Calculated properties

r²SCAN+rVV10 gives tetragonal CuGaSe4Sn (#82) a conventional cell volume of 345.7 Å³, a number of atoms in the cell of 14 and a volume per atom of 24.69 Å³.